DFT results

## CoNi3Cu3 [R3m]
SevenNet-0 (machine-learned potential) results
unit cell volume (hexagonal axes): 235.1 Å³
number of atoms in the cell: 21

## Rb$_3$Pa$_2$UAs$_6$ [C2/m]
r2SCAN+rVV10 results
cell volume: 743.8 Å³
number of atoms in the cell: 24

## MgZn2-type Na$_2$K
DFT-PBEsol results
cell volume V: 560.2 Å³
number of formula units Z: 4

## SrO2 [I4/mmm]
DFT-HSE06 results
unit-cell volume (Z = 2): 83.88 Å³

## TiMoNi [I4mm]
SevenNet-0 (machine-learned potential) results
cell volume V (6 atoms): 85.09 Å³

## InSn$_3$ [I$\bar{4}$2d]
DFT-PBEsol results
conventional cell volume: 425.7 Å³
number of atoms in the cell: 16

## Mo$_3$N$_2$ [R$\bar{3}$m]
HSE06+D3 results
unit-cell volume (hexagonal axes): 160.2 Å³
number of atoms in the cell: 15

## MnNiP$_2$S$_6$ [C2]
rev-vdW-DF2 results
cell volume V (Z = 2): 379.5 Å³

## 6H-BaCrO$_3$
r2SCAN+U results
cell volume V (Z = 6): 377.1 Å³
volume per atom: 12.57 Å³

## Cr$_4$C$_3$N [Pm$\bar{3}$m]
DFT-PBEsol results
remark: not the ground state
unit-cell volume: 66.30 Å³
number of formula units Z: 1

## FeCrO$_4$ [I4$_1$md]
r2SCAN+U results
unit cell volume (Z = 4): 232.1 Å³

## ordered Mg$_{0.75}$Zn$_{0.25}$O [Pm$\bar{3}$m]
SevenNet-0 (machine-learned potential) results
unit cell volume (8 atoms): 78.30 Å³